First-principles data

HSE06 predicts that K3Mg2HgF9 in P-3m1 has a computed E_g of 5.55 eV. r2SCAN+U predicts that the (011) surface plane of SrCrP2O7 in P21/c (top layer Sr, then half a layer of O, Cr and O) has a surface LUMO depth below the bulk conduction band minimum of 0.28 eV and an average surface stress (f_xx + f_yy)/2 (positive in tension) of 0.2 N/m. r2SCAN+rVV10 predicts that R-3m Bi2Te3(0001) on R-3c Ga2O3(0001) has a work of separation (WoS) of 0.40 J/m2, a shortest interatomic distance across the interface of 2.77 Å and a potential step due to the interface dipole of -0.65 eV. r²SCAN gives Zr4AgZn5 in P4/mmm an unscreened plasma energy of the conduction electrons of 2.55 eV, a lowest unscreened intraband plasma energy over electric-field directions of 1.57 eV, a lowest-energy plasmon of 14.56 eV, an opaque-surface solar absorptance α_sol of 42 %, a T_lum (film thickness 10 nm) of 20 % and a width of the hyperbolic frequency range of 0.00 eV. r2SCAN+rVV10 gives AsSeBr in P21/m a formation energy relative to the convex hull of 11 meV per atom, a cohesive energy (E_coh) of 2.71 eV per atom and a crystallographic density D_x of 4.87 g cm⁻³. r2SCAN+U+rVV10 predicts that CuNiI4 in C2 has an average volume per atom of 32.6 A^3/atom. r2SCAN+rVV10 with HSE06 band edges gives a film of Cu2HgSiS4(110) on zinc oxide (10-10) a VBO (film − the substrate) of 1.36 eV and a CBO (film − the substrate) of 0.481 eV. r2SCAN+rVV10 predicts that chalcopyrite zinc silicon phosphide in I-42d has a single-crystal elastic constant C33 of 150 GPa, a single-crystal elastic constant C44 of 77.8 GPa and a single-crystal elastic constant C66 of 75.5 GPa. HSE06 predicts that O-site Cl in normal spinel magnesium orthotitanate (remark: further charges may be stable) has a (+/0) CTL above the VBM of 4.35 eV and a (+/0) CTL below the CBM of 1.95 eV. r²SCAN gives Mg2Pd4GaSn in R-3m an average volume per atom of 15.8 A^3/atom. r²SCAN predicts that HoRhSb in Pnma has an average volume per atom of 20.9 A^3/atom. HSE06 gives In2Al5GeSb6 in P1 (close pair) a computed ε(lowest unoccupied) − ε(highest occupied) of 0.000 eV and a maximum local spin moment of 0.000 μB.